According to r2SCAN, GdFeSb₃ (No. 57) has an E_hull of 58 meV atom⁻¹, an E_coh of 3.75 eV per atom, a N(E_F) of 0.37 per eV per atom, a bare Sommerfeld coefficient of 4.40 mJ/(mol K²), a density of 7.98 g/cm³ and a formation energy with SOC of -0.482 eV per atom.